Simulation summary

ScGeTaO6 (space group No. 102) / r²SCAN / effective mass of electrons 1.20 m₀
C6H7NO3 (space group P21/m), at 3 GPa / HSE06+D3(BJ) / effective mass of electrons 2.38 m₀
strontium manganese nitride Sr3MnN3 (space group No. 63) / r²SCAN / effective mass of electrons 1.00 m₀
sodium cerium copper fluoride NaCeCu2F8 (space group No. 97) / r²SCAN+U / effective mass of electrons 7.50 m₀
lithium cobalt gallium oxide LiCo2GaO4 (space group No. 121) / TASK (remark: not the ground state) / effective mass of electrons 1.59 m₀
copper scandium selenide CuScSe2 (space group No. 122) / PBEsol / effective mass of electrons 1.07 m₀
C14H10Br2CuN4 (space group No. 14) / r²SCAN+rVV10 / effective mass of electrons 41.00 m₀
C5H3BrO2 (space group Pna21) / r²SCAN+rVV10 / effective mass of electrons 3.70 m₀
barium calcium manganese oxide BaCaMnO4 (space group No. 107) / r²SCAN+rVV10 (remark: doubtful) / effective mass of electrons 0.41 m₀
cerium iron aluminum sulfide Ce3FeAlS7 (space group No. 173) / r²SCAN / effective mass of electrons 8.70 m₀
Tl3CO3F (space group No. 176) / LDA / effective mass of electrons 0.70 m₀
thallium iron vanadium fluoride Tl2FeVF6 (space group No. 139) / r²SCAN+U / effective mass of electrons 0.47 m₀